Computed values

DFT (PBE) predicts that body-centered cubic Rb (at 6 GPa) has a density of states within about 0.2 eV of the Fermi energy of 0.860 states/eV per atom, a mean Fermi velocity ⟨vF⟩ of 6.007 10⁵ m/s, a Drude plasma energy ħω_p averaged over directions of 4.327 eV and a ρ × λ (directional average) of 16.64 10⁻¹⁶ Ω m². Experimentally, Rb (Im-3m) at ambient pressure has a plasma energy of 3.65 eV (from optical plasma edge, core polarisation neglected).

DFT (PBEsol) predicts that Cu3Pt [Pmmm] has a density of states within about 0.2 eV of the Fermi energy of 0.354 states/eV per atom, a mean Fermi velocity ⟨vF⟩ of 6.682 10⁵ m/s, a Drude plasma energy ħω_p averaged over directions of 6.311 eV and a ρ × λ (directional average) of 9.517 10⁻¹⁶ Ω m².

DFT (r2SCAN) predicts that ordered W0.5Mo0.5C [P-6m2] has a density of states within about 0.2 eV of the Fermi energy of 0.169 states/eV per atom and a mean Fermi velocity ⟨vF⟩ of 5.458 10⁵ m/s.

DFT (PBEsol) predicts that the ordered Ta0.5Nb0.5N(100) surface [Imm2] (8.8 Å film) has a density of states within about 0.2 eV of the Fermi energy of 0.529 states/eV per atom.

DFT (r2SCAN) predicts that fluorite-type CoSi2 [Fm-3m] has a density of states within about 0.2 eV of the Fermi energy of 0.319 states/eV per atom, a mean Fermi velocity ⟨vF⟩ of 7.954 10⁵ m/s, a Drude plasma energy ħω_p averaged over directions of 6.560 eV and a ρ × λ (directional average) of 9.309 10⁻¹⁶ Ω m². Measurements on CoSi2 (Fm-3m) find a plasma energy of 5.8 eV (optical).

WC predicts that fluorite-type Ga2Au (-1.2% uniaxial strain along [001]) has a density of states within about 0.2 eV of the Fermi energy of 0.308 states/eV per atom, a mean Fermi velocity ⟨vF⟩ of 11.31 10⁵ m/s, an E_strain of 0.311 meV atom⁻¹ and a uniaxial stress (tension positive) of -0.477 GPa.

DFT (PBE) gives Al3CuPt [P3m1] a density of states within about 0.2 eV of the Fermi energy of 0.207 states/eV per atom.

DFT (PBEsol) predicts that Sb2GaP2As [I-4m2] has a density of states within about 0.2 eV of the Fermi energy of 0.240 states/eV per atom.

BLYP gives Al2Ta3TiC2 [P3m1] a density of states within about 0.2 eV of the Fermi energy of 0.352 states/eV per atom.

optB88-vdW gives L21 AlRu2Ti a density of states within about 0.2 eV of the Fermi energy of 0.893 states/eV per atom and a mean Fermi velocity ⟨vF⟩ of 3.357 10⁵ m/s.

DFT (r2SCAN) predicts that AlCu2Nb [Fm-3m] has a density of states within about 0.2 eV of the Fermi energy of 0.659 states/eV per atom and a mean Fermi velocity ⟨vF⟩ of 3.213 10⁵ m/s.

WC gives CrB-type NiB a density of states within about 0.2 eV of the Fermi energy of 0.288 states/eV per atom and a mean Fermi velocity ⟨vF⟩ of 4.562 10⁵ m/s.